Computed values

r2SCAN meta-GGA gives Ca3Au3Zn2 (Cmcm, no. 63) a ρλ along the worst axis of 28.7 ×10⁻¹⁶ Ω m².